DFT results

| Crystal | Symmetry | Method | Remark | Result |
|---|---|---|---|---|
| CuLiO2 | C2/m | PBEsol | - | volume of the conventional unit cell 74.43 Å³; number of atoms in the cell 8; volume per atom 9.304 Å³ |
| AuCu2S2 | I4/mmm | r2SCAN+D3(BJ) | - | volume of the conventional unit cell 166.6 Å³; number of atoms in the cell 10; volume per atom 16.66 Å³ |
| Zn3Zr | I4/mmm | PBEsol | - | volume of the conventional unit cell (16 atoms) 255.0 Å³ |
| Ag2Br4Fe | I-42m | r2SCAN+U+rVV10 | - | volume of the conventional unit cell 412.0 Å³; number of atoms in the cell 14 |
| Al8FeRu3Ti4 | P-43m | PBEsol | - | volume of the conventional unit cell (Z = 1) 223.6 Å³ |
| Bi2KNaO6 | R3 | PBE | - | volume of the conventional unit cell (hexagonal axes) 498.7 Å³; number of atoms in the cell 30 |
| AsS2 | C2/m | rev-vdW-DF2 | - | volume of the conventional unit cell (12 atoms) 274.0 Å³ |
| Br4LiNa3 | Pm-3m | PET-OMAD-S (machine-learned potential) | - | volume of the conventional unit cell (8 atoms) 197.8 Å³ |
| MoS2Se2Ti | P3m1 | GFN1-xTB (tight binding) | doubtful: it relaxed to a cell whose proportions differ from the given one's by over 8% | volume of the conventional unit cell (12 atoms) 223.5 Å³; volume per atom 18.63 Å³ |
| Zr2NbRu5B2 | P4/mbm | r2SCAN | - | volume of the conventional unit cell (20 atoms) 276.2 Å³ |
| Ba2CsF6Rb | Cmcm | r2SCAN | - | volume of the conventional unit cell 852.8 Å³; number of formula units Z 4 |
| YFeS3 | Pm-3m | PBEsol | - | volume of the conventional unit cell 88.67 Å³; number of atoms in the cell 5; volume per atom 17.73 Å³ |